First-principles data

With r²SCAN, we obtain for Ti2HfN4 (space group C2/m, no. 12) a cell volume of 449.0 Å³ and a number of atoms in the cell of 42.
Calculations on Ga2AlB3N3P3 (space group P31m, no. 157) with revPBE yield a unit cell volume (Z = 1) of 146.4 Å³.
With LDA, we obtain for pyrochlore yttrium ruthenate a volume of the unit cell of 994.6 Å³ and a number of atoms in the cell of 88.
Calculations on LiNiSe2O8 (space group P-1, no. 2) with r²SCAN yield a unit cell volume of 138.5 Å³ and a number of atoms in the cell of 12.
With rVV10, we obtain for BiSbS2F2 (space group Pmn21, no. 31) a unit cell volume of 233.0 Å³ and a number of atoms in the cell of 12.
Calculations on GaMnTi2Si3 (space group Cmcm, no. 63) with PBE yield a unit-cell volume (28 atoms) of 403.5 Å³.
With PET-MAD-S 1.6 (machine-learned potential), we obtain for Sr4PbS5 (space group I4/mmm) a unit cell volume (Z = 2) of 549.1 Å³.
With PBE, we obtain for TaZrCSi (space group R3m, no. 160) a volume of the conventional unit cell (hexagonal axes, 12 atoms) of 181.4 Å³.
With r²SCAN, we obtain for β-tungsten monoboride a volume of the unit cell of 82.80 Å³, a number of atoms in the cell of 8 and a volume per atom of 10.35 Å³.
Calculations on pyrochlore lutetium stannate with r²SCANh yield a unit cell volume of 1085 Å³ and a number of formula units Z of 8.
With EAM (force field), we obtain for Al10Cu2Au3Pt (space group Amm2, no. 38) (remark: doubtful: it relaxed to a cell whose proportions differ from the given one's by over 8%) a unit-cell volume of 511.5 Å³ and a number of formula units Z of 2.
Calculations on LiO4Cl (space group Cmcm, no. 63) with PBEsol yield a unit cell volume (Z = 4) of 291.7 Å³.